RPBE gives GaP (Pa3̄) a volume of the conventional unit cell (Z = 8) of 320.6 Å³. SevenNet-0+D3(BJ) (machine-learned potential) predicts that tetragonal HfO₂ has a volume of the conventional unit cell (6 atoms) of 66.14 Å³ and a volume per atom of 11.02 Å³. DFT-PBEsol predicts that PbZrO₃ (P4mm) has a volume of the conventional unit cell (5 atoms) of 72.06 Å³. r2SCAN+rVV10 gives MgZrN₂ (R3̄m) a volume of the conventional unit cell (hexagonal axes) of 136.6 Å³ and a number of formula units Z of 3. DFT-r2SCAN predicts that AgAlSi₂As₄ (I4̄) has a volume of the conventional unit cell (16 atoms) of 356.3 Å³. DFT-r2SCAN predicts that IrRh₆Zn (P4/mmm) has a volume of the conventional unit cell (Z = 1) of 110.0 Å³. DFT-HSE06 gives MgNbFe2 (Fm-3m) (remark: doubtful) a volume of the conventional unit cell of 257.0 Å³ and a number of formula units Z of 4. DFT-r2SCAN gives Lu₄S₃O₄ (Amm2) a volume of the conventional unit cell (22 atoms) of 349.4 Å³. SevenNet-0 (machine-learned potential) predicts that WPdNi₄ (F4̄3m) has a volume of the conventional unit cell of 288.7 Å³ and a number of atoms in the cell of 24. EAM (force field) gives Co₅AlCu (I4mm) (remark: doubtful: it relaxed to a cell whose proportions differ from the given one's by over 8%) a volume of the conventional unit cell (Z = 2) of 166.9 Å³ and a volume per atom of 11.92 Å³. DFT-PBEsol predicts that TaTi3C4 (Pm-3m) has a volume of the conventional unit cell of 81.49 Å³ and a number of atoms in the cell of 8. r2SCAN+rVV10 gives K₂PdO₃ (C2/m) a volume of the conventional unit cell (24 atoms) of 332.1 Å³. DFT-r2SCAN gives KLi₃O₂ (C2/m) a volume of the conventional unit cell (24 atoms) of 270.5 Å³. DFT-r2SCAN predicts that Sr₆ZrO₈ (Fm3̄m) has a volume of the conventional unit cell of 1050 Å³ and a number of atoms in the cell of 60. SevenNet-l3i5 (machine-learned potential) gives WMo₂Co₂ (I4mm) a volume of the conventional unit cell (10 atoms) of 139.0 Å³. DFT-r2SCAN gives KNaLiSb (R3m) a volume of the conventional unit cell (hexagonal axes, Z = 3) of 396.3 Å³.